DFT results

Formula	Symmetry	Method	Mean density of states in a window of roughly ±0.2 eV centred on E_F [states/eV per atom]
NbMoAl6	P4/mmm	GGA-PBEsol	0.497